Simulation summary

Crystal & Space group & Case & Functional & Remark & Result \\
\hline
Cd$_{2}$HgSeS$_{2}$ & Cmc2$_{1}$, #36 & - & r²SCAN+rVV10 & - & energy above hull 29 meV/atom; cohesive energy 2.62 eV/atom; density 5.98 g/cm³; formation energy with spin-orbit coupling -0.582 eV/atom \\
Li2BiPuO6 & R-3 & - & DFT (r2SCAN) & - & calculated band gap 1.28 eV \\
Cd$_{2}$Ge$_{2}$As$_{3}$P & C2, #5 & - & r²SCAN+rVV10 & - & nearest neighbours (Ge–P) 2.34 Å; nearest neighbours (Ge–As) 2.43 Å; nearest neighbours (Cd–P) 2.55 Å \\
GaLuO$_{3}$ & R$\bar{3}$c, #167 & - & MS0 & - & mean electron effective mass 0.38 electron masses \\
Ni$_{2}$Sc$_{2}$Si$_{3}$ & Cmcm, #63 & - & DFT (r2SCAN) & - & states at the Fermi level 0.43 per eV per atom \\
Y2IrO6 & P21/c & - & DFT (r2SCAN) & - & mean electron effective mass 3.20 electron masses \\
Ni$_{3}$TeO$_{8}$ & P2, #3 & - & r²SCAN+U & - & elastic constant (C44) 85.9 GPa; elastic constant (C55) 77.3 GPa; elastic constant (C66) 101 GPa; elastic constant (C15) -19.4 GPa; elastic constant (C25) -6.7 GPa; elastic constant (C35) 1.1 GPa \\
GaInO$_{3}$ & R$\bar{3}$, #148 & O$_{i}$ & r²SCAN with HSE06 band edges & - & transition level above valence band (+3/+2) 0.47 eV; transition level below conduction band (+3/+2) 2.95 eV; transition level above valence band (+2/+1) 0.68 eV; transition level below conduction band (+2/+1) 2.73 eV; transition level above valence band (+1/0) 1.17 eV; transition level below conduction band (+1/0) 2.25 eV \\
Ti2SiCrC4 & P3m1 & - & DFT (r2SCAN) & - & formation energy -0.12 eV per atom \\
MoTa$_{5}$N$_{6}$ & P$\bar{6}$, #174 & - & r²SCAN+SOC & - & volume 11.3 Å³ per atom \\
IrMo$_{8}$ & I4/mmm, #139 & - & DFT (LDA) & - & density of states within about 0.2 eV of the Fermi level 1.023 states/eV per atom \\
Al$_{2}$RhCo & P4/mmm, #123 & - & DFT (r2SCAN) & - & nearest neighbours (Co–Al) 2.47 Å; nearest neighbours (Rh–Al) 2.57 Å \\
MgBaS$_{2}$ & Pnma, #62 & (001) surface plane, 6.9 Å film & r²SCAN+rVV10 & - & calculated smallest direct gap 2.693 eV \\
wurtz-stannite Cu$_{2}$MgSiS$_{4}$ & - & -0.5% biaxial strain in the (001) plane & DFT (r2SCAN) & - & mean electron effective mass 0.27 electron masses \\
potassium cyanide (KCN) & Pmmn, #59 & (001) surface plane, 5.3 Å film & N12-SX & - & surface ionization energy 7.34 eV \\
Pd$_{3}$MnHf$_{4}$ & P4/mmm, #123 & - & r²SCAN+rVV10 & - & volume 17.2 Å³ per atom \\
lithium hexafluoroantimonate(V) (LiSbF$_{6}$) & R$\bar{3}$, #148 & S$_{F}$ & hybrid DFT (HSE06) & further charges may be stable & transition level above valence band (+3/+2) 2.31 eV; transition level below conduction band (+3/+2) 5.45 eV; transition level above valence band (+2/+1) 2.84 eV; transition level below conduction band (+2/+1) 4.92 eV; transition level above valence band (+1/0) 3.54 eV; transition level below conduction band (+1/0) 4.22 eV \\
PuNaI$_{4}$ & C2/m, #12 & - & r²SCAN+rVV10 shifted to the HSE06 gap & - & onset of direct absorption at 1 per μm 3.13 eV; calculated onset above band gap 0.34 eV; onset of direct absorption at 10 per μm 4.93 eV; direct absorption at 589 nm 0.00 per μm; efficiency of an ideal solar cell 0.5 μm thick by direct absorption 2.2 % \\
InRh$_{2}$Mg$_{2}$ & Immm, #71 & - & DFT (r2SCAN) & - & width of hyperbolic range 0.00 eV; mean interband ε2 from 800 to 2500 nm 32 \\
AuCoO$_{2}$ & P6$_{3}$/mmc, #194 & at 300 K & r²SCAN+U & - & median free path (heat carriers) 99 nm; median speed (heat carriers) 3.9 km/s; median lifetime (heat carriers) 23 ps \\
Li6Pd5As & P2/m & - & DFT (r2SCAN) & - & net magnetic moment 0.00 μB per atom \\
SnGaBaH & P3m1, #156 & La$_{Ba}$, in equilibrium with the phases into which the crystal would decompose & r²SCAN with HSE06 band edges & - & formation energy with Fermi level in mid gap 0.62 eV \\
silver difluoride (AgF$_{2}$) & Pbcn, #60 & - & r²SCAN+rVV10 shifted to the HSE06 gap & - & calculated onset above band gap 0.01 eV; onset of direct absorption at 10 per μm 2.66 eV; direct absorption at 589 nm 0.00 per μm; efficiency of an ideal solar cell 0.5 μm thick by direct absorption 10.4 % \\
Pt$_{2}$CoMn & P4/mmm, #123 & - & DFT (r2SCAN) & - & calculated band gap with spin-orbit coupling 0.00 eV \\
krieselite (Al$_{2}$GeO$_{4}$F$_{2}$) & - & - & DFT (r2SCAN) & - & mean Bader basin volume (Al) 3.1 Å³; mean Bader basin volume (Ge) 7.5 Å³; mean Bader basin volume (O) 13.2 Å³; mean Bader basin volume (F) 12.4 Å³ \\
Sc$_{5}$AsSe$_{5}$ & C2/m, #12 & (100) surface plane, 5.7 Å film & hybrid DFT (HSE06) & doubtful: it includes the strain energy of another functional's geometry & surface energy 1.34 J/m² \\
PtP$_{2}$S$_{6}$ & C2, #5 & H$_{i}$ & r²SCAN+rVV10 with HSE06 band edges & - & zero phonon line (hole capture at charge 0) 1.42 eV; relaxation energy (hole capture at charge 0) 0.58 eV; emission peak if radiative (hole capture at charge 0) 0.84 eV; emission width at 300 K (hole capture at charge 0) 0.43 eV \\
Cd2ZnS3 & Imm2 & interstitial S & r²SCAN with HSE06 band edges & - & unpaired electrons (charge +2) 0.00; unpaired electrons (charge +1) 1; unpaired electrons (charge 0) 0.00 \\
PdLiK$_{2}$F$_{6}$ & I4/mmm, #139 & - & DFT (r2SCAN) & - & distance to the next valence band of its spin 0.99 eV \\
Sr3BiO5 & P1 & - & DFT (r2SCAN) & - & density 5.66 g/cm³; cohesive energy 4.78 eV/atom \\
Cu2HgSiSe2S2 & Fmm2 & at 300 K & DFT (r2SCAN) & - & frequency below which heat is carried in 100 nm grains (50%) 47 cm-1; frequency below which heat is carried in 100 nm grains (90%) 98 cm-1 \\
TiMnFe2 & P4/mmm & - & DFT (r2SCAN) & - & site moments (Ti) -1.00 μB; site moments (Mn) 3.30 μB; site moments (Fe) 2.48 μB \\